Simulation summary

When electrons in PrCuSn [P63/mmc] is calculated with HSE06 hybrid DFT, the Seebeck coefficient at 600 K (doping 1e+18 per cm³) is -15 μV/K, the Seebeck coefficient at 600 K (doping 1e+19 per cm³) is -15 μV/K, the Seebeck coefficient at 600 K (doping 1e+20 per cm³) is -15 μV/K and the Seebeck coefficient at 600 K (doping 1e+21 per cm³) is -18 μV/K.
When the Oᵢ-Zr_{Hf} associate in ferroelectric orthorhombic HfO₂ is calculated with PBE0, the transition level above valence band (0/-2) is 2.75 eV.